Simulation summary

r2SCAN+rVV10 run on hexagonal barium titanium trisulfide (No. 194) finished: unit cell volume (Z = 2) = 228.0 Å³
rev-vdW-DF2 run on In₂Al₄N₅As (No. 156) finished: unit cell volume = 168.1 Å³, number of formula units Z = 1
PBEsol run on InGa₂Al₂N₅ (No. 160) finished: unit cell volume (hexagonal axes) = 353.6 Å³, number of atoms in the cell = 30
HSE06 run on Fe₃Al₂Sn (No. 164) finished: unit cell volume (6 atoms) = 87.15 Å³